DFT-r2SCAN gives UCr₂Na₂S₆ (C2/m) a depth of the other spin channel's band edge below the valence band maximum of 1.37 eV and an onset of opposite-spin states above the bottom of the conduction band of 0.89 eV. r2SCAN+U gives MnScO3 (P63cm) a depth of the other spin channel's band edge below the valence band maximum of 0.52 eV and an onset of opposite-spin states above the bottom of the conduction band of 0.59 eV. r2SCAN+U gives Mn₂MgCuBa₂F₁₄ (P-1) a depth of the other spin channel's band edge below the valence band maximum of 1.42 eV and an onset of opposite-spin states above the bottom of the conduction band of 2.02 eV. r2SCAN+U gives NaBa3NpO6 (R-3c) a depth of the other spin channel's band edge below the valence band maximum of 1.67 eV and an onset of opposite-spin states above the bottom of the conduction band of 0.62 eV. r2SCAN+U+rVV10 gives C₁₀H₂₄CoN₂O₁₆S₂ (P-1) a depth of the other spin channel's band edge below the valence band maximum of 0.13 eV and an onset of opposite-spin states above the bottom of the conduction band of 0.00 eV. r2SCAN+rVV10 predicts that CrNaP₂Se₆ (C2) has a depth of the other spin channel's band edge below the valence band maximum of 0.41 eV and an onset of opposite-spin states above the bottom of the conduction band of 0.80 eV. r2SCAN+rVV10 predicts that C12H12CuN2O6S (C2/c) has a depth of the other spin channel's band edge below the valence band maximum of 0.08 eV and an onset of opposite-spin states above the bottom of the conduction band of 0.42 eV. r2SCAN+rVV10 predicts that Pm₃CeRb₄S₈ (R-3m) has a depth of the other spin channel's band edge below the valence band maximum of 1.94 eV and an onset of opposite-spin states above the bottom of the conduction band of 0.03 eV. r2SCAN+U gives MnFeB₂O₆ (P-1) a depth of the other spin channel's band edge below the valence band maximum of 0.56 eV and an onset of opposite-spin states above the bottom of the conduction band of 2.63 eV. DFT-r2SCAN gives Tc₂KCs₃O₈ (C2/m) a depth of the other spin channel's band edge below the valence band maximum of 3.39 eV and an onset of opposite-spin states above the bottom of the conduction band of 0.40 eV. r2SCAN+U+rVV10 predicts that Co₂CaKCl₈ (P-1) has a depth of the other spin channel's band edge below the valence band maximum of 0.25 eV and an onset of opposite-spin states above the bottom of the conduction band of 5.20 eV. r2SCAN+rVV10 predicts that C₈H₁₀N₄NiO₆ (P2₁/c) has a depth of the other spin channel's band edge below the valence band maximum of 0.05 eV and an onset of opposite-spin states above the bottom of the conduction band of 0.01 eV.